## ordered Cd0.2Zn0.8Te in I-4, no. 82
DFT-PBEsol results
elastic Debye temperature: 209.5 K

## Rb2TlAs in P21/m, no. 11
r2SCAN+rVV10 results
energy of formation: -0.42 eV/atom

## ZnV3O8 in Iba2, at 600 K
r2SCAN+U results
frequency below which heat is carried in 100 nm grains (50%): 54 cm-1
frequency below which heat is carried in 100 nm grains (90%): 341 cm-1

## Cu4TiTe4 in I-42m, no. 121
DFT-r2SCAN results
remark: signs depend on the cell's orientation
Pockels coefficient (r63): 3.76 pm/V
Pockels coefficient (r41): 3.34 pm/V

## inverse trirutile Cr2WO6 (100) surface, 4.6 Å thick layer
DFT-HSE06 results
remark: not the ground state
surface electron affinity: 4.62 eV

## Nb6MnGa in Pm-3
DFT-r2SCAN results
absorption of a small sphere in water (400 to 700 nm): 12 μm²/μm³
absorption of a small sphere in water (700 to 1350 nm): 2.8 μm²/μm³

## MgMnGa4Se8 in C2, no. 5
r2SCAN+rVV10 results
distance to the next valence band of its spin: 0.05 eV

## Cu3VS4 (100) [P-43m]/ZrO2 (001) [P42/nmc] heterointerface
r2SCAN+rVV10 with HSE06 band edges results
valence offset (film less substrate): 3.09 eV
conduction offset (film less substrate): -0.599 eV

## HfTi4Al in Cmmm, no. 65
DFT-r2SCAN results
interband ε2 (0.5 eV): 72
interband ε2 (0.75 eV): 53
interband ε2 (1 eV): 55
interband ε2 (1.25 eV): 40
interband ε2 (1.5 eV): 31
interband ε2 (2 eV): 21

## C15H14N2O in P-1, no. 2
r2SCAN+rVV10 results
elastic constant (C24): -0.6 GPa
elastic constant (C25): 0.4 GPa
elastic constant (C26): -2.9 GPa
elastic constant (C34): 1.0 GPa
elastic constant (C35): -4.5 GPa
elastic constant (C36): -0.7 GPa

## Pna21 MgSiN2(100) on P-3m1 SrZn2P2(10-11)
r2SCAN+rVV10 results
work of separation: 1.07 J/m²
shortest distance across: 2.01 Å
interface dipole: -0.05 eV

## Ba3AgFe2O9 in P-3m1, no. 164
r2SCAN+U results
field gradient Vzz (Ag): -0.77 ×10²¹ V/m²
field gradient's asymmetry (Ag): 0.00
field gradient Vzz (Fe): 0.51 ×10²¹ V/m²
field gradient's asymmetry (Fe): 0.00

## RbCuHfTe2S in Cmcm, no. 63
r2SCAN+rVV10 results
field gradient Vzz (Te): 7.24 ×10²¹ V/m²
field gradient's asymmetry (Te): 0.92
field gradient Vzz (S): -3.57 ×10²¹ V/m²
field gradient's asymmetry (S): 0.61
quadrupole coupling size (S): 5.99 MHz
highest NQR line (S): 3.17 MHz

## NbVW in P4/nmm, no. 129
DFT-r2SCAN results
resistivity times mean free path along worst axis: 12.3 ×10⁻¹⁶ Ω m²

## C13H12N2O in P-1, no. 2
DFT-r2SCAN results
r2SCAN gap without the coupling: 3.44 eV

## La2AuIn in P4/mmm, no. 123
DFT-r2SCAN results
bulk modulus: 60 GPa